First-principles data

RPBE run on NiIn₃ [I4/mmm, tetragonal], (101) facet, spin polarization neglected finished: surface formation energy = 0.49 J m-2
r2SCAN+rVV10 run on NbSb3O7 [P-1], (1-10) surface finished: surface formation energy = 0.57 J m-2
r²SCAN run on Nb₄WSi₃ [I4/mcm, tetragonal], (310) facet finished: surface formation energy = 2.58 J m-2
r²SCAN run on ScWN₃ [R3c, rhombohedral], (101̄0) facet finished: surface formation energy = 1.75 J m-2